Simulation summary

Crystal  Space group  Method  Result
monoclinic B$_{4}$CuLu$_{2}$O$_{10}$  P2$_{1}$/c, #14  r²SCAN+U  unit cell volume 300.2 Å³; number of formula units Z 2
monoclinic GePd$_{2}$S$_{6}$  C2/m, #12  rev-vdW-DF2  unit cell volume (18 atoms) 348.1 Å³
tetragonal Ga$_{2}$La$_{4}$N  I4/mmm, #139  PET-MAD-S 1.6 (machine-learned potential)  unit cell volume 389.3 Å³; number of formula units Z 2
In3GaAs2P2  R3m  PET-OMAD-S (machine-learned potential)  unit cell volume (hexagonal axes) 611.0 Å³; number of formula units Z 3
zavaritskite (bismuth oxide fluoride)  -  r²SCAN+D4  unit cell volume 86.22 Å³; number of atoms in the cell 6; volume per atom 14.37 Å³
hexagonal CaGaGeRh$_{3}$  P-6m2, #187  r²SCAN+D3(BJ)-ATM+SOC  unit cell volume (6 atoms) 101.7 Å³; volume per atom 16.94 Å³
orthorhombic AgCrS$_{4}$Ti  I2$_{1}$2$_{1}$2$_{1}$, #24  r²SCAN  unit cell volume 538.4 Å³; number of formula units Z 4
CsCl-type CaTl  Pm-3m  GGA-PBEsol  unit cell volume 55.64 Å³; number of atoms in the cell 2